1. Cu2AuSn (P4/mmm, #123): r2SCAN cell volume V (Z = 1) 62.83 Å³, volume per atom 15.71 Å³
2. Ba2ZnO3 (Pnma, #62): r2SCAN cell volume V 411.8 Å³, number of atoms in the cell 24